Computed values

1. CdPdBr₅ (space group C2/c, #15): r²SCAN+rVV10 average partial charge on cadmium by Bader partitioning 1.07 e, average partial charge on palladium by Bader partitioning 0.63 e, average partial charge on bromine by Bader partitioning -0.34 e
2. SrZnFe(PO₄)₂ (space group P1̄, #2): r²SCAN+U B/G ratio 2.17, longitudinal sound velocity 5.81 km/s, transverse speed of sound 3.10 km/s, average acoustic velocity 3.47 km/s, characteristic Debye temperature Θ 451 K, minimum phonon thermal conductivity 1.3 W/(m·K)
3. Y₃SbS (space group Pnma, #62): r²SCAN+rVV10 per-atom electron population of the occupied S(3p) states 4.5, occupied S 3p band center relative to the Fermi level -5.31 eV
4. Cs2NaGaF6 (space group Fm-3m): vdW-DF-cx minimum optical phonon frequency ω_min at the Γ point (imaginary modes negative) 79.79 cm^-1
5. La2Bi2Ti3O12 (space group Aea2): r²SCANh (remark: without LO-TO splitting) ω_max(Γ) 865 cm^-1
6. rhombohedral lanthanum aluminium oxide, O monovacancy adjacent to a Ca dopant on a La site (VO–CaLa): HSE06 hybrid DFT (remark: a level of Ca_La–v_O may be missing) total magnetization for charge state q = +2 1 μ_B, total magnetization for charge state q = +1 0 μ_B, total magnetization for charge state q = 0 1 μ_B, total magnetization for charge state q = -1 0 μ_B
7. Y4C3 (space group I-43d): r2SCAN meta-GGA energy separation ΔE to the next valence band 0.00 eV
8. TiGe₂V₂O₁₀ (space group P4₂/mnm, #136): r²SCAN+U bulk modulus K 254 GPa
9. Ta₃Mo (space group P2₁/m, #11): r2SCAN meta-GGA resistivity–mean free path product along the worst axis 9.64 ×10⁻¹⁶ Ω m²
10. MgRh₂PdB (space group P4/mmm, #123): SevenNet-l3i5 (machine-learned potential) (remark: without LO-TO splitting) ω_max(Γ) 634 cm^-1
11. YAuCd (space group P4/mmm, #123): r2SCAN meta-GGA crystal density 9.898 g/cm^3, mean nearest-neighbour (NN) spacing 3.046 Å, unit cell dimension a 3.726 Å, c-axis length 9.624 Å, average distance from Y to its 10 nearest neighbors 3.126 Å
12. orthorhombic β-sodium vanadium oxyphosphate: HSE06 hybrid DFT computed minimum direct energy gap 3.39 eV
13. double perovskite NaCa₂IO₆: r2SCAN meta-GGA stiffness matrix element C44 62.2 GPa, stiffness matrix element C55 49.3 GPa, stiffness matrix element C66 49.0 GPa, stiffness matrix element C15 -3.2 GPa, stiffness matrix element C25 -10.9 GPa, stiffness matrix element C35 11.1 GPa
14. Ca₅BC₄Cl₃ (space group Cmcm, #63): r2SCAN meta-GGA electron DOS effective mass 2.1 mₑ, N_C (300 K) 7.7e+19 cm⁻³, energy distance from the lowest conduction band to the next 0.34 eV, effective mass of holes 2.4 mₑ, hole DOS effective mass 6.3 mₑ, VB effective density of states at 300 K 4e+20 cm⁻³
15. Fm-3m Pt(110) on Fd-3m La2Hf2O7(110): r²SCAN+rVV10 shortest nearest-neighbor distance across the interface 2.03 Å, interface dipole potential step ΔV 2.01 eV
16. Zr6CoAs2 (space group P-62m): r2SCAN meta-GGA u_rms of Zr along c at 298 K 0.076 Å, √⟨u_⊥c²⟩ of Zr at 298 K 0.065 Å, u_rms of Co along c at 298 K 0.082 Å, √⟨u_⊥c²⟩ of Co at 298 K 0.084 Å, u_rms of As along c at 298 K 0.069 Å, √⟨u_⊥c²⟩ of As at 298 K 0.069 Å